First-principles data

NbPbSi₂Ge₄ (Pm, monoclinic) by SevenNet-l3i5 (machine-learned potential) -> unit cell volume 347.7 Å³, number of formula units Z 2
Mo2N (R-3m) by vdW-DF3-opt1 -> volume of the conventional unit cell (hexagonal axes, Z = 3) 106.8 Å³
lithium indium iodide LiInI₂ (P6₃/mmc, hexagonal) by r2SCAN+rVV10 -> conventional cell volume 264.7 Å³, number of atoms in the cell 8, volume per atom 33.09 Å³
WSn2O6 (P42/mnm) by PET-OMat-S (machine-learned potential) -> unit cell volume (18 atoms) 225.5 Å³
Sr2Sc2InGa (Imma) by HSEsol -> unit-cell volume (24 atoms) 716.3 Å³
cadmium mercury zinc telluride CdHgZn₆Te₈ (Cm, monoclinic) by DFT (r2SCAN) -> unit cell volume 966.3 Å³, number of formula units Z 2, volume per atom 30.20 Å³
ordered ZnS₀.₈Se₀.₂ (Imm2, orthorhombic) by DFT (PBEsol) -> cell volume (20 atoms) 395.6 Å³, volume per atom 19.78 Å³
Pd₂CuZn₆ intermetallic (P6̄2m, hexagonal) by r2SCAN+SOC -> cell volume V (Z = 1) 124.5 Å³
C₁₁H₈BrN₃O (P1̄, triclinic) by r2SCAN+D3(BJ) -> cell volume V (48 atoms) 499.6 Å³
IrPtGeSi (Pmn2₁, orthorhombic) by r2SCAN+rVV10 -> volume of the conventional unit cell 120.9 Å³, number of atoms in the cell 8
YSc4Pt5 (P4/mmm) by MACE-MPA-0 (machine-learned potential) -> unit cell volume 185.7 Å³, number of formula units Z 1
tungsten diarsenide (I4/mmm, tetragonal) by DFT (PBE) -> unit cell volume (Z = 2) 113.6 Å³
TaNb₃C₂P₂ (P3m1, trigonal) by DFT (r2SCAN) -> conventional cell volume (8 atoms) 108.9 Å³
CdCuZn2O4 (P2/m) by PET-MAD-S 1.6 (machine-learned potential) -> cell volume V 84.76 Å³, number of formula units Z 1
Nb2Ru (I4/mmm) by DFT (PBEsol) -> unit cell volume 96.96 Å³, number of atoms in the cell 6
Co₃Ni intermetallic (P4/mmm, tetragonal) by MEAM (force field) -> unit cell volume 44.12 Å³, number of atoms in the cell 4
zirconium tantalum vanadium silicide ZrTaV₂Si₄ (Pmmm, orthorhombic) by MACE-MPA-0 (machine-learned potential) -> unit cell volume 118.5 Å³, number of atoms in the cell 8
AlB₄P₃As₂ (R3m, rhombohedral) by SG4 -> unit cell volume (hexagonal axes) 413.9 Å³, number of formula units Z 3, volume per atom 13.80 Å³
strontium lead ruthenium oxide Sr₂PbRuO₆ (P4/mmm, tetragonal) by DFT-LDA -> unit-cell volume (10 atoms) 132.5 Å³
Li2NiN (P6/mmm) by r2SCAN+rVV10 -> conventional cell volume 42.32 Å³, number of formula units Z 1
AlRe2O6 (P42/mnm) by DFT (r2SCAN) -> volume of the unit cell (Z = 2) 180.5 Å³
MgZn₃Ge₂O₈ (R3̄m, rhombohedral) by SevenNet-l3i5 (machine-learned potential) -> unit cell volume (hexagonal axes) 449.7 Å³, number of formula units Z 3
potassium tricyanomethanide (P1̄, triclinic) by DFT (r2SCAN) -> unit-cell volume (16 atoms) 286.2 Å³, volume per atom 17.89 Å³
zirconium titanium nitride Zr₂Ti₃N₆ (P1̄, triclinic) by DFT (r2SCAN) -> cell volume V (Z = 2) 245.7 Å³
RbCr2H6F (Cmc21) by DFT (r2SCAN) -> unit cell volume 565.6 Å³, number of atoms in the cell 40
Cs₂Fe₂O₃Cl₂ (R32, rhombohedral) by DFT (PBE) -> cell volume (hexagonal axes, 27 atoms) 775.2 Å³
In₂Ga₅P₆Sb (R3m, rhombohedral) by PET-OMAD-S (machine-learned potential) -> cell volume V (hexagonal axes, 42 atoms) 953.8 Å³, volume per atom 22.71 Å³
palladium copper gallium phosphide Pd₄CuGaP (P4/mmm, tetragonal) by DFT (PBEsol) -> unit cell volume 98.69 Å³, number of formula units Z 1
TiAl2 (P6/mmm) by PET-OMat-S (machine-learned potential) -> volume of the conventional unit cell 48.58 Å³, number of formula units Z 1
C₄N₆ (Cmce, orthorhombic) by r2SCAN+rVV10 -> conventional cell volume (Z = 4) 532.8 Å³
Pd₆Al intermetallic (R3̄m, rhombohedral) by DFT (r2SCAN) -> volume of the conventional unit cell (hexagonal axes) 311.0 Å³, number of formula units Z 3, volume per atom 14.81 Å³
scandium hafnium germanide ScHfGe₄ (Pm, monoclinic) by optB86b-vdW -> cell volume V 109.1 Å³, number of formula units Z 1, volume per atom 18.18 Å³